- Pd6Sn2Si (P-62m, hexagonal): r²SCAN unit cell volume (9 atoms) 144.8 Å³, volume per atom 16.09 Å³
- SbFeO3 (R3c, rhombohedral): PBE+U unit cell volume (hexagonal axes, 30 atoms) 400.8 Å³
- Mg6TiO8 (Fm-3m, cubic): rigid-ion Morse (force field) conventional cell volume 620.3 Å³, number of formula units Z 4, volume per atom 10.34 Å³
- HfSnO4 (Cmmm): GGA-PBE unit cell volume 151.9 Å³, number of formula units Z 2
- ScTe (P4/nmm, tetragonal): GGA-PBEsol unit cell volume (4 atoms) 96.64 Å³, volume per atom 24.16 Å³
- CaFeMnP2 (I-4m2, tetragonal): TM unit cell volume 141.7 Å³, number of formula units Z 2
- Li2Mg4Ni2Ag (Cm, monoclinic): GGA-PBEsol volume of the unit cell 285.2 Å³, number of formula units Z 2, volume per atom 15.84 Å³
- MgSnN2 (I-42d, tetragonal): HSE unit-cell volume (16 atoms) 221.7 Å³
- RbY2F7 (Cmmm): r²SCAN volume of the conventional unit cell 344.6 Å³, number of formula units Z 2
- β-ZrSi (Cmcm): GGA-PBE unit cell volume 141.7 Å³, number of atoms in the cell 8
- LaCuS2 (P3m1, trigonal): r²SCAN unit cell volume 91.02 Å³, number of formula units Z 1
- SmBr2F (R3m, rhombohedral): r2SCAN+rVV10 unit-cell volume (hexagonal axes) 297.4 Å³, number of formula units Z 3
- Mg3AlSn4 (Pmmm, orthorhombic): GGA-PBEsol unit cell volume 182.4 Å³, number of atoms in the cell 8
- AgCd2InO4 (I-42m, tetragonal): GGA-PBEsol unit cell volume (Z = 2) 257.1 Å³
- Nb5B2Sb (I4/mcm, tetragonal): r²SCAN volume of the unit cell 489.6 Å³, number of formula units Z 4
- Yb3O4Br (Cmcm, orthorhombic): r²SCAN unit cell volume (32 atoms) 523.5 Å³
- HgSe (Pmmn, orthorhombic): GGA-PBEsol cell volume 380.2 Å³, number of formula units Z 6
- TiSiO4 (Pmc21, orthorhombic): PET-OMat-S (machine-learned potential) cell volume (Z = 2) 235.5 Å³
- InGaAs2 (R3m, rhombohedral): GFN1-xTB (tight binding) unit cell volume (hexagonal axes) 605.2 Å³, number of formula units Z 6
- Pt3CuZn2 (P4/mmm, tetragonal): r²SCAN unit cell volume 83.40 Å³, number of atoms in the cell 6
- Ba4Sn2SiGe9 (Cm, monoclinic): PET-MAD-S 1.6 (machine-learned potential) unit cell volume 844.9 Å³, number of formula units Z 2
- CsRbCdNiF6 (F-43m, cubic): MACE-MPA-0 (machine-learned potential) (remark: not the ground state) volume of the conventional unit cell (40 atoms) 667.5 Å³
- NaAuBr4 (I4/mcm, tetragonal): r2SCAN+rVV10 unit cell volume 683.8 Å³, number of atoms in the cell 24, volume per atom 28.49 Å³
- 2H-AuAlO2: r²SCAN unit cell volume 89.04 Å³, number of formula units Z 2
- L-cysteine form I (C3H7NO2S): rVV10 unit cell volume 526.4 Å³, number of atoms in the cell 56
- Sr3MgTiN4 (Pnna, orthorhombic): r²SCAN unit cell volume 608.4 Å³, number of formula units Z 4
- Cs2VOF5 (I4mm, tetragonal): r²SCAN unit cell volume 362.9 Å³, number of formula units Z 2, volume per atom 20.16 Å³
- Sc3Se2S (Immm): SevenNet-0 (machine-learned potential) unit cell volume (Z = 2) 236.1 Å³
- SrRuCdH6 (R3m, rhombohedral): GGA-PBEsol cell volume (hexagonal axes, Z = 3) 289.8 Å³
- Ca2ZrRh4As3 (P-4m2, tetragonal): r²SCAN volume of the unit cell 183.3 Å³, number of atoms in the cell 10, volume per atom 18.33 Å³
- Ge3Si3C2 (Pmm2, orthorhombic): r²SCAN cell volume V 126.8 Å³, number of formula units Z 1
- KRbAl2Ge2O8 (P3): GGA-PBEsol unit cell volume 222.3 Å³, number of formula units Z 1, volume per atom 15.88 Å³